DFT results

[r²SCAN shifted to the HSE06 gap] Na2CeS3 (sodium cerium sulfide) in C2/m, monoclinic: refractive index at 589 nm normal to the ab plane = 2.43, RI at 589 nm (along b) = 2.70, n_a(589 nm) = 2.73
[r²SCAN+U+rVV10 shifted to the HSE06 gap] ScCrO2Cl2 in Pmm2, orthorhombic: n_a(589 nm) = 2.05, RI at 589 nm (along b) = 1.96, refractive index n in the crystallographic c direction at λ = 589 nm = 1.95
[r²SCAN+rVV10 shifted to the HSE06 gap] BeTe (beryllium telluride) in P-3m1, trigonal: ordinary-ray index of refraction at a wavelength of 589 nm = 2.75, refractive index n in the crystallographic c direction at λ = 589 nm = 2.70; vs expt.: BeTe (F-43m): refractive index = 2.65 (at 589 nm)
[r²SCAN shifted to the HSE06 gap] LaTiO2N in P1: refractive index n for 589 nm light polarised almost normal to the a–b plane = 2.86, principal refractive index at 589 nm (25° from b) = 3.13, RI at 589 nm (vibration direction 26° from a) = 3.24
[r²SCAN+rVV10 shifted to the HSE06 gap] Rb2Ca2SbP in P4mm, tetragonal: ordinary-ray index of refraction at a wavelength of 589 nm = 2.76, refractive index n in the crystallographic c direction at λ = 589 nm = 2.80
[r²SCAN shifted to the HSE06 gap] LuSb2O4Cl in P4/mmm, tetragonal: ordinary-ray index of refraction at a wavelength of 589 nm = 2.44, refractive index n in the crystallographic c direction at λ = 589 nm = 2.39
[r²SCAN+rVV10 shifted to the HSE06 gap] Ag2HgGeSe3S in Cm: RI at 589 nm (along b) = 3.02, n (λ = 589 nm, E nearly ⊥ bc) = 3.10, principal index of refraction at λ = 589 nm with vibration direction 4° from c = 3.36
[r²SCAN shifted to the HSE06 gap] Li6BeZrF12 (lithium beryllium zirconium fluoride) in I4_1/amd, tetragonal: ordinary-ray index of refraction at a wavelength of 589 nm = 1.44, refractive index n in the crystallographic c direction at λ = 589 nm = 1.43
[r²SCAN+rVV10 shifted to the HSE06 gap] AlP3N3HBr4Cl6 in P-1, triclinic: RI at 589 nm (vibration direction 40° from a) = 1.74, principal index of refraction at λ = 589 nm with vibration direction 46° from c = 1.77, principal refractive index at 589 nm (39° from b) = 1.81
[r²SCAN+rVV10 shifted to the HSE06 gap] OsBr5 (osmium bromide) in P-1, triclinic: RI at 589 nm (vibration direction 24° from a) = 3.05, principal index of refraction at λ = 589 nm with vibration direction 28° from c = 2.70, principal refractive index at 589 nm (50° from b) = 2.94
[r²SCAN+rVV10 shifted to the HSE06 gap] CsBeAs in C2/m: principal index of refraction at λ = 589 nm with vibration direction 30° from c = 2.30, RI at 589 nm (vibration direction 46° from a) = 2.79, RI at 589 nm (along b) = 2.98
[r²SCAN shifted to the HSE06 gap] SrGeN2 in C2/c, monoclinic: RI at 589 nm (along b) = 2.27, n_a(589 nm) = 2.27, refractive index at 589 nm normal to the ab plane = 2.29